Calculated properties

CoNi₁₄Rh (space group Amm2, #38)
functional: r2SCAN + SOC
magnetic anisotropy constant: 0.32 MJ/m³
magnetic anisotropy energy: 0.023 meV per magnetic atom
magnetic anisotropy field: 0.90 T
magnetic hardness parameter: 0.71
bound on the energy product: 159 kJ/m³
spin magnetisation: 0.90 T

V2Pd3 (space group I4/mmm)
functional: r2SCAN + SOC
magnetic anisotropy constant: 0.21 MJ/m³
magnetic anisotropy energy: 0.048 meV per magnetic atom

La₃Mn₂O₁₄Sb₃ (space group R-3m, #166)
functional: r2SCAN + SOC
magnetic anisotropy constant: 0.047 MJ/m³
magnetic anisotropy energy: 0.043 meV per magnetic atom

BrCrO (space group Pmmn, #59)
functional: r2SCAN + SOC
magnetic anisotropy constant: 0.063 MJ/m³
magnetic anisotropy energy: 0.021 meV per magnetic atom
spin magnetisation: 0.67 T

CrGeHf (space group P-62m, #189)
functional: r2SCAN + SOC
magnetic anisotropy constant: -0.97 MJ/m³
magnetic anisotropy energy: -0.30 meV per magnetic atom
spin magnetisation: 0.48 T

CsCrBr3 (space group C2/c)
functional: r2SCAN + SOC
magnetic anisotropy constant: 0.19 MJ/m³
magnetic anisotropy energy: 0.19 meV per magnetic atom